Simulation summary

* orthorhombic TiVW (space group Imma): r2SCAN average Bader volume of Ti 11.3 Å³, average Bader volume of V 13.3 Å³, average Bader volume of W 22.9 Å³